First-principles data

We ran r2SCAN with HSE06 band edges on an O_S center in BiAl2S4 in P4/nnc (at the chemical potential limit most favorable to the defect) (remark: further charges may be stable) and found that its defect formation energy at mid-gap is 1.12 eV.
When CoHf6Cl15 in Im-3m is calculated with r2SCAN shifted to the HSE06 gap, the long-wavelength index of refraction is 2.27, the electronic contribution to the dielectric constant is 5.16, the index of refraction at 589 nm is 2.79, the direct optical absorption onset E_onset at 1 μm⁻¹ is 2.09 eV, the calculated absorption onset relative to the band gap is 0.00 eV and the direct optical absorption onset E_onset at 10 μm⁻¹ is 2.33 eV.
We ran r2SCAN meta-GGA on ThIr2Si2 in P4/nmm and found that its ε1 at 633 nm is 5.1 and its Im(ε) at 633 nm is 15.
We ran PET-OMat-S (machine-learned potential) on MgZn3O4 in P-4m2 (+2% biaxial strain in the (001) plane) and found that its atomic volume is 12.5 Å³ per atom.
When Mn4Pt2CuAg in C222 (+2% biaxial strain in the (001) plane) is calculated with HISS (remark: doubtful: the result may have an error that comes from the set-up or the analysis), the magnetic moment per atom is 0.03 μB per atom.
When Cu4In3Bi in Cm is calculated with PET-MAD-S 1.6 (machine-learned potential), the energy per atom referenced to the Pmm2 atomic arrangement is -0.520 meV per atom.
We ran r2SCAN+U, scaled to measurement on NiAs-type MgS in P63/mmc and found that its photoluminescence (PL) emission energy of divalent manganese from r2SCAN with a Hubbard U correction is 1.78 eV.
We ran r2SCAN+rVV10 on Cs3Ca2CdBr9 in P-3m1 and found that its energy separation between the two highest valence bands is 0.00 eV.
We ran r2SCAN meta-GGA on the (111) surface plane of Zr4PtGa in I422 and found that its electron work function is 3.78 eV.
We ran HSE06 with spin–orbit coupling on conduction electrons in CaZnGe in P-6m2 and found that its absolute Seebeck coefficient S(T = 300 K) at doping level N = 1e+18 cm⁻³ is -13 μV/K, its absolute Seebeck coefficient S(T = 300 K) at doping level N = 1e+19 cm⁻³ is -13 μV/K, its absolute Seebeck coefficient S(T = 300 K) at doping level N = 1e+20 cm⁻³ is -13 μV/K and its absolute Seebeck coefficient S(T = 300 K) at doping level N = 1e+21 cm⁻³ is -9 μV/K.
We ran r2SCAN with HSE06 band edges on a Tm_Mg center in CaTi2O4-type magnesium aluminum oxide (at the chemical potential limit most favorable to the defect) (remark: further charges may be stable) and found that its charge-state +1 formation energy (EF at the VB maximum) is -3.55 eV and its charge-state 0 formation energy (EF at the VB maximum) is 3.21 eV.
We ran r2SCAN+U and HSE06 on V2SiO4 in Fd-3m and found that its static εr is 7.8.
We ran r2SCAN with spin–orbit coupling on conduction electrons in LaSnSbO6 in P312 and found that its absolute Seebeck coefficient S(T = 900 K) at doping level N = 1e+18 cm⁻³ is -540 μV/K, its absolute Seebeck coefficient S(T = 900 K) at doping level N = 1e+19 cm⁻³ is -344 μV/K and its absolute Seebeck coefficient S(T = 900 K) at doping level N = 1e+20 cm⁻³ is -161 μV/K.
When SiO2 (silicon dioxide) in P2_1/c (biaxially strained by -2.4% in the (001) plane) is calculated with Vashishta (force field), the mean in-plane stress (negative in compression) is -1.133 GPa.
We ran PET-OMat-S (machine-learned potential) on LaNiCuSi2 in P4/nmm and found that its formation energy per atom is -0.69 eV per atom.
When Bi3S3O2 in I4/mmm (+1.5% uniaxial strain parallel to [100]) is calculated with PET-OMAD-S+D3(BJ) (machine-learned potential), the ΔE vs. the undeformed cell is 1.088 meV per atom and the axial stress under uniaxial loading (tensile positive) is 1.191 GPa.
When BaThCuZnSi2 in P3m1 is calculated with r2SCAN meta-GGA, the formation energy per atom is -0.55 eV per atom.
When Ti5NiPd4 in P4/mmm is calculated with r2SCAN meta-GGA, the Js is 0.067 T and the spin polarization at EF is 7 %.
We ran r2SCAN meta-GGA on MgZnBe4N4 in R3m and found that its K0 is 194 GPa.
When Ba5Sb3 in P63/mcm is calculated with r2SCAN+rVV10, the rate of change of the top mode's frequency with pressure is 5.1 cm-1/GPa, the Grüneisen parameter γi of the highest-wavenumber mode is 1.10, the lowest mode Grüneisen parameter γi, excluding modes below 50 cm-1 is -0.3 and the bulk modulus is 27 GPa.
When conduction electrons in Ba2ZrTiO6 in Fm-3m is calculated with HSE06 with spin–orbit coupling, the absolute Seebeck coefficient S(T = 900 K) at doping level N = 1e+18 cm⁻³ is -751 μV/K, the absolute Seebeck coefficient S(T = 900 K) at doping level N = 1e+19 cm⁻³ is -553 μV/K, the absolute Seebeck coefficient S(T = 900 K) at doping level N = 1e+20 cm⁻³ is -356 μV/K and the absolute Seebeck coefficient S(T = 900 K) at doping level N = 1e+21 cm⁻³ is -169 μV/K.
We ran r2SCAN meta-GGA on C15H14N4O5 in P-1 and found that its r2SCAN-calculated gap in the absence of spin-orbit effects is 2.64 eV.
When Bi24V2O41 in P222 is calculated with r2SCAN shifted to the HSE06 gap with spin–orbit coupling, the calculated absorption onset relative to the band gap is 0.27 eV, the direct optical absorption onset E_onset at 10 μm⁻¹ is 3.68 eV, the linear absorption coefficient (direct transitions, 589 nm) is 0.00 per μm and the ideal PCE at 0.5 μm absorber thickness (direct transitions only) is 7.3 %.
When Bi2Sn2Te5 in P-3m1 (scheme: MBD-FI, parts: layers) is calculated with HSE06+MBD-FI (on r2SCAN+rVV10's structures), the HSE06+MBD-FI exfoliation energy is 14.2 meV/Å².